DFT results

* Ag2FeF8 in P-3m1, #164: r2SCAN+U logarithmic derivative of the magnetic moment with respect to volume 0.09, hydrostatic bulk modulus 82.5 GPa
* Ca3Cu2 in Cmc21, #36: r2SCAN+rVV10 Bader partial charge averaged over Ca sites 1.11 e, Bader partial charge averaged over Cu sites -1.53 e
* GeSb4S8(1 0 0) slab in F-43m, #216: DFT (r2SCAN) specific surface energy 0.12 J/m2
* LiSi2N3 in Cmc21, #36, Si antisite on the Li site: hybrid DFT (HSE06) (remark: further charges may be stable) trap level Et − Ev (-/2-) 4.53 eV, trap depth Ec − Et (-/2-) 1.97 eV, trap level Et − Ev (2-/3-) 5.50 eV, trap depth Ec − Et (2-/3-) 1.00 eV
* Li2MgZnN2 in I-42d, #122: DFT (r2SCAN) formation energy -0.58 eV atom⁻¹
* Mg3Pd12Au in P4/mmm, #123: DFT (r2SCAN) lightness (L*) 82, CIELAB a* 3, CIE 1976 b* coordinate 0.00, chroma C* 3
* MgZn2In2Se6 in P1, #1, +1% isotropic strain within the (100) plane: DFT (PBEsol) lowest zone-centre optic mode frequency (negative when imaginary) 43.80 cm^-1
* SrY2S4 in Cmcm, #63, p-type conduction: r2SCAN with spin–orbit coupling maximum power factor divided by relaxation time at 900 K 27 ×10¹⁰ W/(m K² s)
* CaAuO2 in C2/m, #12: DFT (r2SCAN) me* 0.39 m_0
* ZrSn2Ga in I4/mmm, #139: OFR2 density of states within about 0.2 eV of the Fermi energy 0.693 states/eV per atom, ⟨vF⟩ 4.459 10⁵ m/s
* Y3Mg3AgAl2 in P-62m, #189: DFT (r2SCAN) Bader volume averaged over Y sites 18.8 Å^3, Bader volume averaged over Mg sites 8.9 Å^3, Bader volume averaged over Ag sites 45.2 Å^3, Bader volume averaged over Al sites 41.9 Å^3
* NiAl3Ge3 in P3m1, #156: DFT (r2SCAN) mass density 4.47 g/cm^3, ΔE vs. competing phases 46 meV atom⁻¹, cohesive energy of the solid 4.06 eV atom⁻¹, D(EF) 0.20 per eV per atom
* Ag2FeF6 in C2/m: r2SCAN+U EFG tensor eigenvalue Vzz for Ag 8.13 ×10²¹ V/m², Ag quadrupolar asymmetry parameter ηQ 0.43, EFG tensor eigenvalue Vzz for Fe -3.07 ×10²¹ V/m², Fe quadrupolar asymmetry parameter ηQ 0.11
* C2H8AuBrN4S2 in C2/c: r2SCAN+rVV10 EFG tensor eigenvalue Vzz for S 19.8 ×10²¹ V/m², S quadrupolar asymmetry parameter ηQ 0.52, S quadrupolar coupling constant CQ (absolute value) 33.2 MHz, highest S NQR frequency 17.4 MHz
* Mg2TeSe in Cm, #8, substitutional Cr impurity at the Mg site, 2a site at (0.23, 0, 0.74): r2SCAN+rVV10 with HSE06 band edges number of unpaired electrons (q = +1) 3, number of unpaired electrons (q = 0) 4, number of unpaired electrons (q = -1) 5
* Mg3B7O13F boracite, T/K = 300: DFT (r2SCAN) phonon frequency at which cumulative κ_lat reaches 50% of the total 100 cm^-1, phonon frequency at which cumulative κ_lat reaches 90% of the total 195 cm^-1
* LiSr2CuO4 in P4/mmm, #123: DFT (PBEsol) lowest zone-centre optic mode frequency (negative when imaginary) 110.8 cm^-1
* Hf2Zr3NbN6 in C2/m, #12: DFT (r2SCAN) number of 5d electrons per hafnium atom in filled states 2.3, centre of gravity of the occupied Hf 5d states with respect to the Fermi energy -5.06 eV, number of 4d electrons per zirconium atom in filled states 2.5, centre of gravity of the occupied Zr 4d states with respect to the Fermi energy -4.47 eV, number of 4d electrons per niobium atom in filled states 3.7, centre of gravity of the occupied Nb 4d states with respect to the Fermi energy -3.41 eV
* Ti4IrCu in P4/mmm: hybrid DFT (HSE06) (remark: doubtful: it includes the strain energy of another functional's geometry) formation energy -0.46 eV atom⁻¹
* CuHBS3O12 in P-1, #2: r2SCAN+U EFG tensor eigenvalue Vzz for H 2.33 ×10²¹ V/m², H quadrupolar asymmetry parameter ηQ 0.19, H quadrupolar coupling constant CQ (absolute value) 0.161 MHz, highest H NQR frequency 0.128 MHz, EFG tensor eigenvalue Vzz for B 0.31 ×10²¹ V/m², B quadrupolar asymmetry parameter ηQ 0.58
* TiW in P4/nmm, #129: DFT (r2SCAN) magnitude of ms(Ti) with SOC 0.55 Bohr magnetons, total spin mag. moment incl. SO coupling 0.72 μB per formula unit
* RbNpTiO5 in C2/c: r2SCAN+U theoretical smallest valence-to-conduction band separation at the same k-point 1.40 eV, theoretical band gap in the presence of spin-orbit coupling 1.31 eV
* InSnSb in P3m1, #156, [0001] axis strained uniaxially by +0.75%: rev-vdW-DF2 atomic volume 29.9 Å3/atom
* antifluorite Na2Se in Fm-3m, #225, substitutional Li impurity at the Na site, growth conditions giving the lowest defect formation energy: r2SCAN+rVV10 with HSE06 band edges formation energy with the Fermi level at midgap 0.31 eV
* Pb5HgS6 in C2/m, #12, (001) plane strained biaxially by +1.6%, remaining dimensions unchanged: hybrid DFT (HSE06) me* 0.23 m_0
* SrAl2O4(0 0 1) slab in C2, #5, outermost layer O, subsurface Sr, from the bulk band edges: DFT (r2SCAN) surface ionization potential 6.01 eV
* NiCu5Au6 in Immm, #71: DFT (r2SCAN) rigidity modulus 32.6 GPa, elastic modulus 91.8 GPa, Poisson's coefficient ν 0.41, mass density 15 g/cm^3, hydrostatic bulk modulus 162 GPa, universal anisotropy index (5G_V/GR + KV/KR − 6) 4.9
* zinc-blende MgSe, temperature: 300: r2SCAN+rVV10 c-axis κ_lat at 300 K from first-principles Boltzmann transport (r²SCAN) 25.41 W/(m·K)
* SrAgSn in Imm2, #44: DFT (r2SCAN) DOS at EF with SOC 0.33 per eV per atom
* α-PbO2-type SnO2 in Pbcn, (010) surface: DFT (r2SCAN) specific surface energy 1.64 J/m2
* C16H22N8O in C2, #5: r2SCAN+rVV10 EFG tensor eigenvalue Vzz for O -11.3 ×10²¹ V/m², O quadrupolar asymmetry parameter ηQ 0.81, O quadrupolar coupling constant CQ (absolute value) 6.98 MHz, highest O NQR frequency 1.90 MHz
* Cu3VO4 in I-42m: DFT (r2SCAN) lattice constant a 4.541 Å, lattice parameter c 8.944 Å, mass density 5.502 g/cm^3, average distance from each atom to its closest neighbor 1.863 Å